Q: What does r2SCAN+rVV10 with HSE06 band edges give for a film of M'-GdTaO4(010) on zircon-type HfSiO4(110) (remark: 4f levels left out)?
A: The valence-band offset (film minus the substrate) is 0.57 eV and the conduction-band offset (film minus the substrate) is -1.12 eV.